Nb15AlC16 [Im-3m] by r2SCAN => conventional cell volume 714.2 Å³, number of atoms in the cell 64, volume per atom 11.16 Å³
Ti-Nb-Re compound TiNb2Re [No. 225] by r2SCAN => volume of the unit cell (16 atoms) 265.6 Å³, volume per atom 16.60 Å³
Co-Pd compound CoPd [No. 187] by r2SCAN+rVV10 => volume of the conventional unit cell (2 atoms) 25.97 Å³, volume per atom 12.99 Å³
MgZn4S3Te2 [No. 8] by HISS+SOC => volume of the conventional unit cell (20 atoms) 470.5 Å³
Mn-Co-Ni compound Mn2CoNi [No. 12] by MEAM (force field) => unit-cell volume 185.4 Å³, number of formula units Z 4
CdZn5Se4S2 [P31m] by PBEsol => volume of the conventional unit cell 266.0 Å³, number of formula units Z 1
Ni2SSe [P4mm] by LDA => volume of the unit cell 62.77 Å³, number of formula units Z 1
hafnium zirconium selenide (HfZr2Se6) [No. 162] by LDA => unit cell volume 214.8 Å³, number of formula units Z 1